At the r2SCAN+U+rVV10 level, hexagonal FrVI3 in P6_3/mmc shows an energy above hull of 0.0 meV/atom, a density of 5.55 g/cm³ and a formation energy with spin-orbit coupling of -1.181 eV/atom.

At the DFT-HSE06 level, orthorhombic LaNi in Cmcm (+1% equibiaxial strain in (001)) shows a density of states within about 0.2 eV of the Fermi level of 0.685 states/eV per atom and a mean Fermi velocity of 4.421 10⁵ m/s.

At the r2SCAN+rVV10 level, trigonal CsNaPuCl6 in P-31c shows a bulk over shear modulus of 3.38, a longitudinal sound speed of 2.29 km/s, a transverse sound speed of 1.05 km/s, a mean sound speed of 1.19 km/s, a Debye temperature of 108 K and a minimum lattice thermal conductivity of 0.23 W/(m K).

According to DFT-r2SCAN, Ruddlesden–Popper Sr3Ti2O7 in I4/mmm has an elastic constant (C11) of 293 GPa, an elastic constant (C12) of 81.4 GPa, an elastic constant (C13) of 91.4 GPa, an elastic constant (C33) of 273 GPa, an elastic constant (C44) of 83.0 GPa and an elastic constant (C66) of 102 GPa.